{"formula": "ScInO3", "sg": "P2/m", "xc": "HSE06", "unit cell volume [Å³]": 199.7, "number of formula units Z": 2}
{"formula": "monoclinic Nb10O23", "sg": "No. 12", "xc": "r²SCAN", "volume of the unit cell (66 atoms) [Å³]": 908.2}
{"formula": "monoclinic Ga2InAs3", "sg": "No. 5", "xc": "GGA-PBEsol", "unit-cell volume (24 atoms) [Å³]": 584.8}
{"formula": "Na2B8O13", "sg": "P21/c", "xc": "GGA-PBE", "volume of the unit cell [Å³]": 1035, "number of atoms in the cell": 92, "volume per atom [Å³]": 11.25}
{"formula": "orthorhombic Ga2AuAlBa", "sg": "No. 44", "xc": "r²SCAN+SOC", "volume of the unit cell (Z = 2) [Å³]": 224.8}
{"formula": "tetragonal silver tetraiodocadmate", "sg": "No. 121", "xc": "GGA-PBEsol", "volume of the unit cell [Å³]": 505.6, "number of atoms in the cell": 14}
{"formula": "Bi3AlO6", "sg": "Imm2", "xc": "GGA-PBEsol", "unit-cell volume [Å³]": 287.2, "number of formula units Z": 2}
{"formula": "rhombohedral Nb3Al4C6", "sg": "No. 166", "xc": "SevenNet-l3i5 (machine-learned potential)", "unit-cell volume (hexagonal axes) [Å³]": 442.1, "number of atoms in the cell": 39}